First-principles data

r²SCAN gives intermetallic Ba2Pd3Au (space group R-3m) an interband ε2 (3 eV) of 12 and an interband ε2 (5 eV) of 5.6.
HSE06 + SOC gives free holes in barium palladium arsenide (BaPdAs2) (space group Cmcm) a highest power factor over relaxation time (300 K) of 0.36 ×10¹⁰ W/(m K² s) and a highest power factor over relaxation time (600 K) of 0.15 ×10¹⁰ W/(m K² s).
r²SCAN predicts that the (001) surface plane of AgScCr2O8·2H2O (space group P-1) (top layer a half-occupied layer of Ag, then O) has a surface energy of 0.37 J/m².
GGA-PBEsol gives zinc oxide (ZnO) (space group P63mc) (remark: without LO-TO splitting) a top optical phonon of 542 cm⁻¹.
r²SCAN gives the (001) surface plane of calcium rhodium phosphide (CaRhP) (space group P213) (slab thickness = 9.2 Å) a surface energy of 1.39 J/m².
r²SCAN+rVV10 shifted to the HSE06 gap gives magnesium cadmium manganese telluride (MgCd2MnTe4) (space group Pmm2) a theoretical onset above band gap of 0.05 eV, an onset of direct absorption at 10 per μm of 3.11 eV, a direct absorption at 589 nm of 0.00 per μm and an efficiency of an ideal solar cell 0.5 μm thick by direct absorption of 13.9 %.
B3LYP gives Tl2BiP2S7 (space group C2/c) (remark: it relaxed far from the starting structure) a theoretical band gap of 3.42 eV.
r²SCAN predicts that magnesium indium tin oxide (MgIn2SnO6) (space group R3) (T = 600 K) has a cubic forces at classical thermal displacements percent of harmonic of 22, a four phonon percent of heat carrying phonons scattering of 7 and a tunnelling percent of conductivity of 9.